DFT results

According to r2SCAN shifted to the HSE06 gap, GaPO2S2 (C2) has a static index of refraction (electronic only) of 1.94, a high-frequency dielectric constant of 3.77, a RI at 589 nm of 1.99, a birefringence in the long-wavelength limit of 0.126, an optical anisotropy Δn (589 nm) of 0.145 and an Abbe value of 29.
At the LAK level, tungsten diarsenide (WAs2) (Pa-3) (remark: doubtful: it includes the strain energy of another functional's geometry) shows an energy relative to the C2/m phase of 653.1 meV atom⁻¹.
According to r2SCAN meta-GGA, SrAg6Zn6 (Immm) has a formation energy per atom of -0.14 eV per atom.
At the r2SCAN meta-GGA level, CuInSnS4 thiospinel (Imma) (at T = 300 K) shows a median free path ℓ of the phonons that carry heat of 85 nm, a thermal-conductivity-weighted median phonon group velocity of 2.6 km/s and a median relaxation time τ of the heat carriers of 24 ps.
According to r2SCAN+rVV10, a hexagonal Lu(0001)/orthorhombic MoGe2(001) junction, lattice match 3 has a separation work of 3.76 J m⁻², a minimum atom–atom distance between film and substrate of 2.72 Å and a work function difference (Lu minus MoGe2) of -1.85 eV.
According to r2SCAN meta-GGA, BaAg2S2 (P-3m1) has a ⟨q_Bader⟩(Ag) of 0.36 e, a ⟨q_Bader⟩(Ba) of 1.43 e and a ⟨q_Bader⟩(S) of -1.07 e.
According to r2SCAN meta-GGA, Sr2IrCu3Ga4 (P-4m2) has a formation energy per atom of -0.39 eV per atom.
According to r2SCAN meta-GGA, NbBe12 (I4/mmm) has a 11 component of the elastic stiffness tensor in Voigt notation of 388 GPa, a 12 component of the elastic stiffness tensor in Voigt notation of -14.8 GPa, a 13 component of the elastic stiffness tensor in Voigt notation of 58.5 GPa, a 33 component of the elastic stiffness tensor in Voigt notation of 261 GPa, a 44 component of the elastic stiffness tensor in Voigt notation of 157 GPa and a 66 component of the elastic stiffness tensor in Voigt notation of 133 GPa.